Q: What does r²SCAN+rVV10 give for YNi₄In in F4̄3m?
A: The volume of the conventional unit cell (Z = 4) is 337.3 Å³.